First-principles data

[PET-MAD-S 1.6 (machine-learned potential)] Pd₂PtHf (Cmcm, orthorhombic): unit-cell volume = 255.6 Å³, number of atoms in the cell = 16, volume per atom = 15.97 Å³
[MACE-MPA-0 (machine-learned potential)] Ga₃B₃N₅As (Cm, monoclinic): conventional cell volume (24 atoms) = 279.4 Å³, volume per atom = 11.64 Å³
[r2SCAN+rVV10] Li3Y3USe8 (R-3m): volume of the conventional unit cell (hexagonal axes) = 1106 Å³, number of atoms in the cell = 45, volume per atom = 24.58 Å³
[r2SCAN+rVV10] CdTi6N4 (Cmcm): unit cell volume = 513.9 Å³, number of atoms in the cell = 44, volume per atom = 11.68 Å³
[PET-OMAD-S (machine-learned potential)] V₂Nb (P6₃/mmc, hexagonal): unit cell volume (Z = 4) = 175.7 Å³
[r²SCAN] Pd₂Cu₃Rh (P4/mmm, tetragonal): conventional cell volume (6 atoms) = 79.06 Å³, volume per atom = 13.18 Å³
[r²SCAN] Mg₆As (Cmcm, orthorhombic): cell volume V (Z = 12) = 1924 Å³
[PBEsol] B₂PAs (Pm, monoclinic): cell volume = 150.9 Å³, number of atoms in the cell = 12